compound  space group  system  theory  remark  result
Sr2Zn5Si  Cmcm  -  DFT (r2SCAN)  -  net moment 0.0 μB/atom
PrGa2Al2  I4/mmm  -  DFT (r2SCAN)  -  states at the Fermi level 0.41 per eV per atom
Zr2TiFe4As4  Pm  -  DFT (r2SCAN)  -  field gradient Vzz (Ti) -1.73 ×10²¹ V/m²; field gradient's asymmetry (Ti) 0.13; quadrupole coupling size (Ti) 10.3 MHz; highest NQR line (Ti) 2.20 MHz
Fe(100) on top of CrN(100)  -  -  r²SCAN+rVV10 with HSE06 band edges  this method failed a lab check: a barrier's change between two metals on one substrate  electron barrier 0.341 eV; hole barrier 1.28 eV
zinc-blende CdTe  No. 216  Ag_Cd–Cl_Te  hybrid DFT (HSE06)  -  binding energy (positive if they attract) (Fermi level at the valence band's top) 0.37 eV; binding energy (positive if they attract) (Fermi level at mid-gap) 0.53 eV; binding energy (positive if they attract) (Fermi level at the conduction band's bottom) 0.53 eV; binding energy (positive if they attract) (between neutral defects) 1.89 eV
Li2SnI6  No. 162  -  r²SCAN+rVV10  -  energy of formation -0.8 eV/atom
KTlAu4Nb2S8  No. 6  -  vdW-DF-C09  -  hole mass (harmonic mean over directions) 0.849 m_e
Li2CoP2O7  No. 15  -  hybrid DFT (HSE06)  -  calculated band gap 4.7 eV
TaMo3  P-1  Nb substituting for Mo (site 3 of 4), 1 in 24  DFT (r2SCAN)  -  density of states within about 0.4 eV of the Fermi level 0.473 states/eV per atom
Tb2Ni2Zn(001)  No. 71  terminated by Tb over Ni2Zn  DFT (r2SCAN)  -  outer atoms move out from slab middle (Tb) -0.16 Å
YTiPO  No. 129  -  DFT-PBEsol  without LO-TO splitting  top optical phonon 498 cm-1
HfTi3O8  P-1  N on O's site, site 2i at 0.04 0.04 0.38  r²SCAN with HSE06 band edges  further charges may be stable  emission width at 300 K (electron capture at charge 0) 0.64 eV
Zn3ScAlO6  No. 160  -  DFT (r2SCAN)  -  energy above hull 38 meV/atom; cohesive energy 5.15 eV/atom; density 4.92 g/cm³
cubic perovskite CsCaF3  Pm-3m  Er on Ca's site, in the growth that favours it most  r²SCAN with HSE06 band edges  further charges may be stable  formation energy with Fermi level at valence band top (charge +1) -7.22 eV; formation energy with Fermi level at valence band top (charge -1) 10.65 eV
RuCoAl  Cmcm  +1.6% biaxial strain in the (001) plane  hybrid DFT (HSE06)  -  density of states within about 0.2 eV of the Fermi level 0.276 states/eV per atom; spin polarisation near the Fermi level -9.97 %; largest spin moment on one atom 2.310 μB; energy relative to the unstrained cell 7.380 meV/atom; mean in-plane stress, positive in tension 5.550 GPa
Nb2CAs MAX phase  No. 194  -  r²SCAN0  -  volume 14 Å³/atom